1. Ni5Pd (space group P4/mmm), no spin: HSE06 hybrid DFT N(E) within ~0.2 eV of EF 1.190 states/eV per atom
2. V5Ge3B (space group P63/mcm): r2SCAN meta-GGA √⟨u_c²⟩ of V at 298 K 0.060 Å, V RMS displacement ⊥ c at 298 K 0.059 Å, √⟨u_c²⟩ of Ge at 298 K 0.065 Å, Ge RMS displacement ⊥ c at 298 K 0.057 Å, √⟨u_c²⟩ of B at 298 K 0.091 Å, B RMS displacement ⊥ c at 298 K 0.067 Å
3. Co4Ga3Ge (space group P4/mmm): r2SCAN meta-GGA frequency of the lowest Γ-point optical mode (negative values denote imaginary frequencies) 71.08 1/cm
4. K2PuSbS4 (space group P2/m): r2SCAN+rVV10 ΔE_hull 27 meV/atom, cohesive energy (E_coh) 3.98 eV per atom, ρ 4.52 g/cm3, formation energy E_f calculated with spin–orbit coupling (SOC) -1.381 eV per atom
5. B14CaMg (space group Imma), boron vacancy (VB), Wyckoff site 8h, x = 0, y = 0.14, z = 0.38: r2SCAN with HSE06 band edges (0/-) thermodynamic transition level above the valence band edge 1.45 eV, (0/-) thermodynamic transition level below the conduction band edge 0.32 eV, (-/2-) thermodynamic transition level above the valence band edge 1.61 eV, (-/2-) thermodynamic transition level below the conduction band edge 0.17 eV
6. KCdB3O6 (space group C2/c): r2SCAN meta-GGA mean K Bader volume 19.7 Å³, mean Cd Bader volume 16.4 Å³, mean B Bader volume 1.6 Å³, mean O Bader volume 16.9 Å³
7. FeUO4 (space group Pca21): HSE06 hybrid DFT largest sphere-integrated Fe moment magnitude 3.42 μ_B
8. NaBaAs (space group P-62m): SevenNet-0 (machine-learned potential) (remark: without LO-TO splitting) maximum zone-center phonon frequency (no LO-TO splitting) 155 1/cm
9. BeInF5 (space group C2/c): r2SCAN meta-GGA mean net atomic charge of Be from Bader analysis 1.79 e, mean net atomic charge of In from Bader analysis 2.26 e, mean net atomic charge of F from Bader analysis -0.81 e
10. GeNiU (space group Pnma): r2SCAN meta-GGA mean net atomic charge of U from Bader analysis 1.38 e, mean net atomic charge of Ni from Bader analysis -0.57 e, mean net atomic charge of Ge from Bader analysis -0.82 e
11. HfNb2Sn (space group P21/m): TM calculated band gap 0.00 eV
12. rhenium dioxide trifluoride (space group P2_1/c), n-type conduction: r2SCAN with spin–orbit coupling (remark: The electrons are so heavy that they may hop rather than move in bands, which the calculation assumes) maximum S²σ/τ at 900 K 2.7 ×10¹⁰ W/(m K² s)
13. NbRu5CoAl5 (space group I-4m2), at 6 GPa: DFT (PBEsol) N(E) within ~0.4 eV of EF 0.568 states/eV per atom
14. As2InRbZn (space group C2/m): HISS calculated smallest valence-to-conduction band gap at the same k-point 1.289 eV, directionally averaged hole effective mass (harmonic mean) 0.593 m₀
15. Be4PoTe3 (space group P-43m): HSE06+D3 calculated band gap 2.05 eV
16. ordered Sc2Ge0.5Si0.5N (space group P-6m2): r2SCAN meta-GGA modulus of rigidity 91.2 GPa, E 223 GPa, Poisson ratio (ν) 0.22, ρ 4.22 g/cm3, bulk modulus B 132 GPa, universal anisotropy index (5G_V/GR + KV/KR − 6) 0.03
17. TiW (space group P21/m): r2SCAN meta-GGA plasma energy 5.11 eV, Fermi velocity vF (rms) 4.14 ×10⁵ m/s, figure of merit ρ0λ 8.35 ×10⁻¹⁶ Ω m², minimum plasma energy ħω_p 4.78 eV, maximum plasma energy ħω_p 5.61 eV, product of resistivity and electron mean free path along the most favourable axis 6.81 ×10⁻¹⁶ Ω m²
18. AuGeLu (space group P6_3mc): r2SCAN meta-GGA maximum ρλ over the transport axes 198 ×10⁻¹⁶ Ω m²
19. BaCCsFO3 (space group P-6m2): r2SCAN meta-GGA ΔE_hull 6 meV/atom, cohesive energy (E_coh) 5.40 eV per atom, ρ 4.18 g/cm3
20. Al3Ca6N18Si8 (space group P1): r2SCAN meta-GGA single-crystal elastic constant C24 -6.7 GPa, single-crystal elastic constant C25 -6.4 GPa, single-crystal elastic constant C26 -7.5 GPa, single-crystal elastic constant C34 -1.8 GPa, single-crystal elastic constant C35 6.1 GPa, single-crystal elastic constant C36 -4.2 GPa
21. Cu2GeO3 (space group Cc): r2SCAN meta-GGA (remark: signs depend on the cell's orientation) piezoelectric strain coefficient d11 12.2 pC/N, piezoelectric strain coefficient d12 -3.3 pC/N, piezoelectric strain coefficient d13 -1.6 pC/N, piezoelectric strain coefficient d15 -8.3 pC/N, piezoelectric strain coefficient d24 -18.2 pC/N, piezoelectric strain coefficient d26 -10.1 pC/N
22. ZnAl2SiP4 (space group I-42m): B3LYP+SOC frequency of the lowest Γ-point optical mode (negative values denote imaginary frequencies) 130.4 1/cm
23. KPSn (space group R3m): HSE06 hybrid DFT calculated minimum direct band gap 1.56 eV, calculated SOC-corrected band gap 1.41 eV, calculated SOC-corrected minimum direct gap 1.55 eV
24. Ca3GeTe4 (space group Pmn21): r2SCAN+rVV10 formation energy from the elements -1.42 eV per atom
25. BaH2SiP4O14 (space group P-1): HSE06 hybrid DFT optical dielectric constant 2.53, refractive index n 1.59, n_max − n_min 0.046, below-gap reflectance 0.052, electronic dipole polarizability 20.8 Å³ per formula unit
26. Br5InK2Pb (space group Cmc2_1): r2SCAN+rVV10 ΔE_hull 71 meV/atom, cohesive energy (E_coh) 3.00 eV per atom, ρ 3.90 g/cm3, formation energy E_f calculated with spin–orbit coupling (SOC) -1.301 eV per atom
27. MnO3Zr (space group R3c): r2SCAN+U conduction-band density-of-states effective mass 10 m₀, conduction band effective density of states Nc at 300 K 7.9e+20 per cm³, spacing of the two lowest conduction bands in the spin channel of the CBM 0.02 eV, valence-band hole effective mass 6.9 m₀, density of states effective mass of holes 17 m₀, hole effective density of states (Nv) at 300 K 1.8e+21 per cm³
28. Ca2O6PtPu (space group C2/m): r2SCAN+U 5d orbital population per Pt atom (occupied states) 8.2, Pt 5d-band center vs. VBM (occupied states) -2.36 eV, 6d orbital population per Pu atom (occupied states) 1.6, Pu 6d-band center vs. VBM (occupied states) -4.76 eV, 5f orbital population per Pu atom (occupied states) 4.8, Pu 5f-band center vs. VBM (occupied states) -2.50 eV
29. (11-20) O6TaTi2 surface (space group P-31m), t_film = 5.0 Å: DFT (PBEsol) E_vac − E_CBM 4.30 eV
30. A-lanthanum oxide, nitrogen-nitrogen pair (NO–NO): r2SCAN meta-GGA (remark: the host may rearrange around N_O(+2); the host may rearrange around N_O(+1); a level of N_O–N_O may be missing) association energy (N_O^{+} + N_O^{2+} ⇌ (N_O–N_O)^{3+}, positive = bound) 4.27 eV
31. lead hydroxyiodide (space group Pnma): r2SCAN meta-GGA splitting of the top two valence bands 0.00 eV
32. distrontium germanide (space group Fm-3m), -1.5% [111] uniaxial strain, lateral dimensions fixed: r2SCAN meta-GGA ΔE vs. the undeformed cell 1.510 meV/atom, tension-positive uniaxial stress -0.776 GPa